DFT results

Q: What does r2SCAN give for Zr$_{5}$Hg$_{3}$ in P4/mmm?
A: The enthalpy of formation is -0.21 eV atom⁻¹.

Task: estimate the r2SCAN result for La2ZrPd9 in P4/mmm.
Answer: real part ε$_{1}$ of the complex permittivity for 633 nm light 25 and imaginary permittivity ε″ at 633 nm 26

Q: What does vdW-DF3-opt1 give for RbPbSbCl$_{6}$ in P312?
A: The enthalpy of formation is -1.38 eV atom⁻¹.

Task: estimate the r²SCAN+rVV10 with HSE06 band edges result for Fm-3m BaF2(110) on Pbca PdSe2(001).
Answer: band offset VBM(BaF$_{2}$) − VBM(PdSe$_{2}$) -3.33 eV

Task: estimate the r²SCAN+rVV10 result for TiGe$_{2}$(010) on a SiO$_{2}$(101) [I$\bar{4}$2d] substrate.
Answer: minimum atom–atom distance between film and substrate 1.80 Å

Task: estimate the r²SCAN+U result for BaMn(SO$_{4}$)$_{2}$ in R$\bar{3}$.
Answer: highest lattice vibrational frequency 1197 cm^-1, frequency of the uppermost LO branch as q → 0 1190 cm^-1, phonon band centre 471 cm^-1, Debye temp. (from avg. phonon frequency) 904 K, largest phonon DOS gap 344 cm^-1 and ZPVE 87.6 meV atom⁻¹

Q: What does r²SCAN+rVV10 give for C$_{10}$H$_{12}$Br$_{10}$S$_{8}$(0 1 0) in P$\bar{1}$ (2 H termination above S)?
A: The average surface stress (f$_{xx}$ + f$_{yy}$)/2 (positive in tension) is 0.1 N/m.

Q: What does HSE06 give for BaSr2RhO5 in Immm?
A: The computed E$_{g}$ (direct) is 1.58 eV.

Task: estimate the r2SCAN result for CsTl(HF$_{2}$)$_{2}$ in I422.
Answer: CBM effective mass 1.40 m_e

Q: What does MPB, on r²SCAN with the gap of HSE06 give for Sr4LaO(BO3)3 in Cm?
A: The smallest distance between the centers of two waveguides for 532 nm light is 1558 nm.

Q: What does r2SCAN give for Pa$_{2}$CH$_{2}$ in P$\bar{3}$m1?
A: The N_6d(E$_{F}$) of Pa in states/(eV·Pa atom) is 0.29, the N_5f(E$_{F}$) of Pa in states/(eV·Pa atom) is 0.87, the N_2p(E$_{F}$) of C in states/(eV·C atom) is 0.10 and the N_1s(E$_{F}$) of H in states/(eV·H atom) is 0.009.

Task: estimate the r2SCAN result for Sr2NiGa5Si in Cmcm.
Answer: enthalpy of formation -0.50 eV atom⁻¹

Q: What does r2SCAN give for ErZnAsO in P4/nmm (at 600 K)?
A: The median speed of heat-carrying phonons along the highest-κ direction is 1.8 km/s and the median τ$_{ph}$ (heat carriers, highest-κ direction) is 3.0 ps.

Q: What does r²SCAN+D4 give for Be4B in P4/nmm?
A: The elastic stiffness constant C$_{33}$ is 331 GPa, the elastic stiffness constant C$_{44}$ is 185 GPa and the elastic stiffness constant C$_{66}$ is 118 GPa.

Task: estimate the r²SCAN+U result for red bronze KMo$_{3}$O$_{9}$ in C2/m.
Answer: energy above the hull (EAH) 20 meV atom⁻¹ and ρ$_{calc}$ 4.35 g/cc

Task: estimate the r²SCAN+rVV10 result for ZrTiS$_{4}$ in C2/m.
Answer: exfoliation energy per unit area 19.4 meV Å⁻², exfoliation energy 71 meV atom⁻¹, monolayer E$_{vac}$ − E$_{VBM}$ 6.45 eV and electron affinity of an isolated layer 5.73 eV

Q: What does r2SCAN give for calciotantite (CaTa$_{4}$O$_{11}$) (at 600 K)?
A: The cubic-to-harmonic force ratio in percent at classical thermal displacements is 18, the percentage share of four-phonon interactions in the scattering of heat-conducting phonons is 22 and the 100 × κ$_{C}$/(κ$_{P}$ + κ$_{C}$) is 51.

Task: estimate the vdW-DF-cx result for Ti$_{2}$SSe$_{2}$Te in P3m1.
Answer: DOS within ~0.2 eV of E$_{F}$ 0.352 states/eV per atom

Q: What does PBEsol+SOC give for VPdSi in Pnma?
A: The DOS within ~0.4 eV of E$_{F}$ is 0.850 states/eV per atom, the max. atomic spin moment m$_{s}$ is 0.481 μ_B and the maximum absolute site-resolved orbital moment m$_{orb}$ is 0.003 μ_B.

Q: What does SevenNet-0 (machine-learned potential) give for YSc$_{2}$Sb$_{3}$(1 0 0) in I4/mmm (8.4 Å film)?
A: The γ$_{surf}$ is 0.91 J/m².

Task: estimate the HSE06 with spin–orbit coupling result for electrons in Zn3BeO4 in Pmn21.
Answer: maximum PF/τ at 300 K 2.3 ×10¹⁰ W/(m K² s), maximum PF/τ at 600 K 6.5 ×10¹⁰ W/(m K² s) and maximum PF/τ at 900 K 12 ×10¹⁰ W/(m K² s)

Task: estimate the r²SCAN+rVV10 result for the (101) surface of In5Te3 in Cmcm.
Answer: γ$_{surf}$ 0.38 J/m²

Q: What does r²SCAN+rVV10 give for α-SnSe in Pnma?
A: The enthalpy of formation is -0.48 eV atom⁻¹.
Experimentally, it has a formation enthalpy of -92 kJ/mol, or -0.477 eV/atom (298 K).

Task: estimate the r²SCAN with spin–orbit coupling result for kesterite-type CZGS (remark: The undoped crystal's own electrons and holes change the coefficient by 10 μV/K or more up to 10¹⁸ per cm³ at 900 K, and the second set's often at heavier doping and lower temperature too. Those values hang on the gap, and on giving electrons and holes the same relaxation time. r2SCAN usually makes a gap too narrow. HSE06 gives these bands a gap of 1.91 eV).
Answer: relaxation-time-normalized electrical conductivity of the undoped crystal at 600 K 0.00027 ×10¹⁸ per Ω m s and relaxation-time-normalized electrical conductivity of the undoped crystal at 900 K 0.015 ×10¹⁸ per Ω m s

Task: estimate the r2SCAN result for ZrCo$_{6}$Sn$_{6}$ in P6/mmm.
Answer: absolute local spin moment on Zr including SOC 0.48 μ_B and absolute local spin moment on Co including SOC 1.42 μ_B

Q: What does r²SCAN+rVV10 with HSE06 band edges give for interstitial Cu in antifluorite Na2Se in Fm-3m (in the growth that favours it most) (remark: further charges may be stable)?
A: The midgap formation energy is 1.76 eV.

Q: What does r²SCAN with spin–orbit coupling give for SrAlGeF in P4/nmm (remark: The undoped crystal's own electrons and holes change the coefficient by 10 μV/K or more up to 10²⁰ per cm³ at 300 K, up to 10²⁰ at 600 K and up to 10²¹ at 900 K, and the second set's often at heavier doping and lower temperature too. Those values hang on the overlap, and on giving electrons and holes the same relaxation time. r2SCAN can close a real gap. HSE06 gives these bands no gap)?
A: The relaxation-time-normalized electrical conductivity of the undoped crystal at 300 K is 15 ×10¹⁸ per Ω m s, the relaxation-time-normalized electrical conductivity of the undoped crystal at 600 K is 21 ×10¹⁸ per Ω m s and the relaxation-time-normalized electrical conductivity of the undoped crystal at 900 K is 27 ×10¹⁸ per Ω m s.

Task: estimate the HSE06 result for the Se–vacancy complex (SeS–VMo) in 2H-molybdenum(IV) sulfide (remark: Se_S–v_Mo(-3) may not be converged; shallow levels aren't counted).
Answer: lowest stable charge state -3 e

Task: estimate the r2SCAN result for Ca$_{2}$MgIr$_{4}$Ga$_{3}$ in P$\bar{4}$m2.
Answer: ε$_{2}$^inter(0.5 eV) 70, ε$_{2}$^inter(0.75 eV) 50, ε$_{2}$^inter(1 eV) 35, ε$_{2}$^inter(1.25 eV) 27, ε$_{2}$^inter(1.5 eV) 24 and ε$_{2}$^inter(2 eV) 20

Task: estimate the r2SCAN result for Mn$_{3}$Pt$_{4}$Au in Pmmm.
Answer: net spin moment μ$_{S}$ from a spin-orbit calculation 4.50 μB per formula unit

Q: What does r2SCAN give for Na3Ag(NO3)4 in R32?
A: The average net Bader charge per Na atom is 0.90 e, the average net Bader charge per Ag atom is 0.79 e, the average net Bader charge per N atom is 0.91 e and the average net Bader charge per O atom is -0.59 e.

Q: What does r²SCAN with spin–orbit coupling give for p-type carriers in Cs$_{3}$BAs$_{2}$ in C2/c?
A: The Seebeck coefficient (1e+18 cm⁻³ doping, 900 K) is 792 uV/K, the Seebeck coefficient (1e+19 cm⁻³ doping, 900 K) is 594 uV/K, the Seebeck coefficient (1e+20 cm⁻³ doping, 900 K) is 396 uV/K and the Seebeck coefficient (1e+21 cm⁻³ doping, 900 K) is 199 uV/K.